r2SCAN with HSE06 band edges gives sulfur at the oxygen position in α-PbO2-type tin dioxide (remark: further charges may be stable) a spectral width of the emission at room temperature (h⁺ capture, initial q = 0) of 0.56 eV.

DFT-r2SCAN gives AgAu2Ni (P4/mmm) a heat of formation of 0.03 eV/atom.

rSCAN predicts that CSi3Sn4 (P3m1) has a density of states within about 0.2 eV of the Fermi energy of 0.086 states/eV per atom.

DFT-r2SCAN gives BaCoZn2Ga (P4/mmm) a magnitude of the Co quadrupole coupling constant of 27.9 MHz, a frequency of the uppermost Co NQR line of 5.97 MHz, a principal EFG component Vzz at the Zn site of -11.9 ×10²¹ V/m², a Zn-site field-gradient asymmetry parameter of 0.08, a magnitude of the Zn quadrupole coupling constant of 35.0 MHz and a frequency of the uppermost Zn NQR line of 10.5 MHz.

r2SCAN with HSE06 band edges gives potassium at the carbon position in 4H-silicon carbide (P63mc) (Wyckoff position 2b at (1/3, 2/3, 0.44)) (remark: further charges may be stable) a ZPL energy for hole capture by the +1 charge state of 1.57 eV, a Franck–Condon shift for hole capture at charge +1 of 0.21 eV, an average phonon energy for hole capture in charge state +1 of 83 meV, a lower bound on the electron–phonon coupling strength (Huang–Rhys S) for hole capture at defect charge +1 of 2.5, a classical nonradiative hole-trapping barrier (defect charge +1 before capture) of 2.21 eV and an emission peak energy for radiative hole capture in charge state +1 of 1.36 eV.

r2SCAN+rVV10 with HSE06 band edges gives tin at the bismuth position in bismuth telluride (C2/m) (most favourable growth environment for this defect, position 4i, (x, y, z) = (0.23, 0, 0.69)) a ΔEf(q = +1) with the Fermi energy at the VBM of 0.84 eV and a ΔEf(q = -1) with the Fermi energy at the VBM of 1.44 eV.

DFT-HSE06 predicts that vanadium at the zirconium position in non-crystalline ZrSiO4 (arithmetic mean over sites) (remark: this method failed its lab check; a learned potential made the glass) has an effective on-site correlation energy U at charge 0 of 1.27 eV and an effective on-site correlation energy U at charge -1 of 1.83 eV.

r2SCAN+rVV10 shifted to the HSE06 gap predicts that C6H16CaN14O10 (P-1) has a computed absorption onset relative to the band gap of 0.03 eV, a lowest photon energy with direct absorption coefficient α_dir ≥ 10 μm⁻¹ of 2.32 eV, a direct absorption coefficient at 589 nm of 0.00 per μm and an ideal solar conversion efficiency of a 0.5 micron thick PV cell without phonon-assisted absorption of 15.0 %.

DFT-r2SCAN predicts that the (10-10) surface of Li6Zn4Si3O13 (P63) has a surface energy per unit area of 0.95 J/m^2.

DFT-r2SCAN predicts that Ag7F12Si (R-3) has a mean Bader charge on silver atoms of 0.84 e, a mean Bader charge on silicon atoms of 3.41 e and a mean Bader charge on fluorine atoms of -0.77 e.

DFT-r2SCAN predicts that O6RhSr3Tb (R-3c) has a static dielectric constant κ of 13.5.

HSE06 + SOC gives negative charge carriers (e⁻) in 4M-yttrium fluoroselenide a Seebeck coefficient at 600 K and a carrier concentration of 1e+18 cm⁻³ of -663 uV/K, a Seebeck coefficient at 600 K and a carrier concentration of 1e+19 cm⁻³ of -465 uV/K, a Seebeck coefficient at 600 K and a carrier concentration of 1e+20 cm⁻³ of -270 uV/K and a Seebeck coefficient at 600 K and a carrier concentration of 1e+21 cm⁻³ of -90 uV/K.

r2SCAN+U gives F4FeSn (C2/c) a convex hull distance ΔE_hull of 24 meV/atom, a D_calc of 4.85 g/cm^3 and a spin-orbit-corrected formation energy per atom of -2.448 eV/atom.

DFT-r2SCAN predicts that Ga2PtZn (Cmcm) has a number of electrons in occupied 4p states per Ga atom of 2.3 and a barycentre of the filled part of the Ga 4p band referenced to the Fermi energy of -4.15 eV.

revTPSS gives monoclinic boron sulfide (P21/c) (remark: it relaxed far from the starting structure) an a-axis length of 6.520 Å, a lattice parameter b of 10.908 Å, a unit cell dimension c of 18.996 Å and a β angle of 83.12 deg.

DFT-HSE06 predicts that N2Na4O2W (P-1) has a computed band gap of 3.26 eV.

SCAN gives η-AuSn4 (Ccce) a heat of formation of -0.05 eV/atom. In the lab, AuSn4 (η, Aea2) shows a formation enthalpy of -38.7 kJ/mol (273 K).

DFT-HSE06 gives NpPuRb2Se4 (P2/m) a computed smallest direct gap of 1.60 eV.

HSE06 + SOC gives the Ga0.875In0.125As/Al0.5625Ga0.4375As0.8125P0.1875 interface, pseudomorphic on GaAs(001) a conduction band offset ΔEc (positive if lower in Ga0.875In0.125As) of 0.394 eV, a valence band offset ΔEv (positive if lower in Al0.5625Ga0.4375As0.8125P0.1875) of 0.436 eV, a computed band gap Eg of Ga0.875In0.125As of 1.09 eV and a computed band gap Eg of Al0.5625Ga0.4375As0.8125P0.1875 of 1.92 eV.

rev-vdW-DF2 predicts that AlBN2 (Cm) (+1% biaxial strain parallel to (010)) has a distance from Al to its farthest first-shell neighbor of 2.144 Å and an εzz (z normal to the (010) plane) of -0.199 %.

DFT-PBEsol gives CdPb3Se2Te2 (R-3m) a heat of formation of -0.42 eV/atom.

r2SCAN + SOC predicts that Ga2MgNiRh4 (P4/mmm) has an orbital moment of Ni for c-axis magnetisation of 0.088 μB and a Ni orbital moment for magnetization along the a axis of 0.088 μB.

MACE-MPA-0 (machine-learned potential) predicts that Mn2N (P63/mmc) (+3.6% biaxial strain in the (0001) plane) (remark: without LO-TO splitting) has a highest phonon wavenumber at q = 0 (without LO–TO splitting) of 409 cm^-1.

DFT-HSE06 predicts that Cd2Cs2Po2S (C2/m) ([001] axis strained uniaxially by +3%) has a lowest zone-centre optic mode frequency (negative when imaginary) of 30.26 cm^-1.